Simulation summary

orthorhombic Sc5RuIn2 (Pbam, orthorhombic) by DFT-r2SCAN => formation energy -0.5 eV per atom
monoclinic ZrAu3Zn6 (P2_1/m, monoclinic) by DFT-r2SCAN => states at the Fermi level per eV per atom of its element (Zr 4d) 1.25, states at the Fermi level per eV per atom of its element (Au 5d) 0.064, states at the Fermi level per eV per atom of its element (Zn 3d) 0.007
tetragonal Rb2IrBr5Cl (I4mm, tetragonal) by r²SCAN+rVV10 => volume 30 Å³ per atom
monoclinic AuIrTe4 (P2/m, monoclinic) by r²SCAN+rVV10 => states at the Fermi level per eV per atom of its element (Au 5d) 0.092, states at the Fermi level per eV per atom of its element (Ir 5d) 0.11, states at the Fermi level per eV per atom of its element (Te 5s) 0.010, states at the Fermi level per eV per atom of its element (Te 5p) 0.14
orthorhombic MnGaSn2S5 (Cmc2_1, orthorhombic) by r²SCAN+rVV10 => electrons per atom (filled shells, Mn 3d) 5.3, band centre from the Fermi level (filled shells, Mn 3d) -3.53 eV, electrons per atom (filled shells, Ga 4s) 1.0, band centre from the Fermi level (filled shells, Ga 4s) -8.75 eV, electrons per atom (filled shells, Ga 4p) 1.7, electrons per atom (filled shells, Sn 5s) 1.8
cubic Gd6Zn23 (Fm-3m, cubic) by DFT-r2SCAN (remark: metallic, and in good metals electrons carry most of the heat) => bulk over shear modulus 1.80, longitudinal sound speed 4.18 km/s, transverse sound speed 2.36 km/s, mean sound speed 2.63 km/s, Debye temperature 302 K, minimum lattice thermal conductivity 0.74 W/(m K)
C14 CeOs2 by DFT-r2SCAN => reflectance (450 nm) 60 %, reflectance (550 nm) 62 %, reflectance (633 nm) 62 %, reflectance (650 nm) 62 %
tetragonal CuGaI4 (I-4, tetragonal) by r²SCAN+rVV10 shifted to the HSE06 gap => onset of direct absorption at 1 per μm 2.94 eV, theoretical onset above band gap 0.17 eV, onset of direct absorption at 10 per μm 3.14 eV, direct absorption at 589 nm 0.00 per μm, efficiency of an ideal solar cell 0.5 μm thick by direct absorption 5.0 %
Ag2CdGeTeSe3 (Cm), Li on Cd's site, in the growth that favours it most by r²SCAN+rVV10 with HSE06 band edges => formation energy with Fermi level in mid gap 0.30 eV
monoclinic RbPbVS4 (P2_1/m, monoclinic) by r²SCAN+rVV10 => electron mass (at 3° from a) 1.9 m_e, electron mass (along b) 2.7 m_e, electron mass (at 3° from the normal to the ab plane) 39 m_e
ZrS2Br2 (P-1), sheet, 1 layer by r²SCAN+D3(BJ) => cleavage energy 0.2 J/m²
olivine-type CaCoGeO4 by r²SCAN+U => density 4.33 g/cm³, energy above competing phases -6 meV/atom
tetragonal Ca2Pt4ZnGe3 (P-4m2, tetragonal) by DFT-r2SCAN => interband ε2 (3 eV) 8.1, interband ε2 (5 eV) 6.1
rhombohedral Cs3Ga3SbAs2H3 (R3, rhombohedral) by PET-MAD-S 1.6 (machine-learned potential) => transverse speed of sound in a polycrystal 2.062 km/s, elastic Debye temperature 231.1 K
orthorhombic La2Cu3Au (Fmmm, orthorhombic) by DFT-r2SCAN => electrons per atom (filled shells, La 5d) 2.3, band centre from the Fermi level (filled shells, La 5d) -2.36 eV, electrons per atom (filled shells, La 4f) 0.2, band centre from the Fermi level (filled shells, La 4f) -2.02 eV, electrons per atom (filled shells, Cu 3d) 9.7, band centre from the Fermi level (filled shells, Cu 3d) -3.04 eV
hexagonal actinium nitride (P6_3mc, hexagonal) by DFT-r2SCAN => formation energy -1.3 eV per atom
calcite-type ScBO3 (R-3c) by HSE06+BSE => binding energy of the lowest direct exciton 0.852 eV, energy of the lowest bright exciton 5.441 eV, refractive index at 589 nm with excitons 1.982; vs experiment: refractive index = 1.872 (calcite type, in the basal plane)
rhombohedral ZnMnTi2O6 (R3, rhombohedral) by r²SCAN+U => Curie Weiss temperature -12 K
monoclinic RbMgVBr6 (C2, monoclinic) by r²SCAN+U+rVV10 => effective density of valence states at 300 K 7.3e+20 per cm³, distance to the next valence band of its spin 0.01 eV, distance to the valence top of the other spin 0.46 eV
tetragonal AgCuCdSiSe4 (101) surface (I-4, tetragonal), terminated by half a plane of Cd, with Se beneath, from the bulk band edges by DFT-r2SCAN => surface electron affinity 4.5 eV
tetragonal ZrP2S6 (P4_2/m, tetragonal), n-type carriers by HSE06 with spin–orbit coupling => highest power factor over relaxation time (900 K) 17 ×10¹⁰ W/(m K² s)
monoclinic Ti2NbVO8F2 (Cm, monoclinic) by DFT-HSE06 => density 3.197 g/cm³, mean distance to the nearest neighbour 1.803 Å, lattice constant a 8.891 Å, lattice constant b 6.704 Å, lattice constant c 8.269 Å, β of the conventional cell 121.3 °
tetragonal Cu2GaAlSe4 (I-4, tetragonal) by DFT-r2SCAN => mean Bader charge (Cu) 0.42 e, mean Bader charge (Ga) 1.07 e, mean Bader charge (Al) 2.20 e, mean Bader charge (Se) -1.03 e
rhombohedral Ni3InSnS2 (R-3m, rhombohedral) by DFT-r2SCAN => field gradient Vzz (Ni) 1.81 ×10²¹ V/m², field gradient's asymmetry (Ni) 0.59, quadrupole coupling size (Ni) 7.07 MHz, highest NQR line (Ni) 3.74 MHz, field gradient Vzz (In) 21.6 ×10²¹ V/m², field gradient's asymmetry (In) 0.00